Crystal	Space group	Method	Result
BiCsHY	P3m1	SG4	unit-cell volume (4 atoms) 148.1 Å³
CaCdSr₄	P4/mmm	r2SCAN	unit cell volume 277.5 Å³; number of atoms in the cell 6; volume per atom 46.24 Å³
ZnTe (zinc telluride)	P6₃mc	Stillinger-Weber (force field)	cell volume V 567.7 Å³; number of atoms in the cell 20; volume per atom 28.39 Å³
Cu₂La₂O₁₁Ra₂Ti₂	P4/mmm	r2SCAN	unit cell volume 252.3 Å³; number of formula units Z 1; volume per atom 13.28 Å³
C₅H₃Cl₂HgI₂As	C2/c	r2SCAN+D3(BJ)	unit cell volume 2424 Å³; number of formula units Z 8
Bi₂CaGe₂	P6₃/mmc	r2SCAN	unit cell volume 296.4 Å³; number of atoms in the cell 10
Mo₃N₄Ta₃	P4mm	PBEsol	unit cell volume 113.8 Å³; number of atoms in the cell 10; volume per atom 11.38 Å³
Co₂MnSi	Cmcm	r2SCAN	unit cell volume (Z = 4) 175.2 Å³
La₄NiPd₃Zn₂	Cm	r2SCAN	cell volume V 445.9 Å³; number of atoms in the cell 20; volume per atom 22.30 Å³
Cl₃H₁₁Si₄	P1	r2SCAN+D4	cell volume (Z = 1) 284.4 Å³
Ag₂F₁₄Ti₂Zn	C2/m	r2SCAN	volume of the conventional unit cell 499.3 Å³; number of atoms in the cell 38
Mg₄Rh₂SiSn	P6̄m2	r2SCAN	unit-cell volume 144.2 Å³; number of formula units Z 1; volume per atom 18.02 Å³
CaCdZn	Pnma	r2SCAN	volume of the conventional unit cell 280.4 Å³; number of formula units Z 4; volume per atom 23.37 Å³
LuPS₄ (lutetium thiophosphate)	P1̄	r2SCAN+rVV10	unit-cell volume (12 atoms) 275.3 Å³; volume per atom 22.94 Å³
AlGaSTe	P3m1	PET-OMat-S+D3(BJ) (machine-learned potential)	cell volume 101.2 Å³; number of formula units Z 1; volume per atom 25.29 Å³
Ga₃Mg₃O₁₄Si₂Ta	P321	SevenNet-0 (machine-learned potential)	cell volume V (23 atoms) 263.5 Å³; volume per atom 11.46 Å³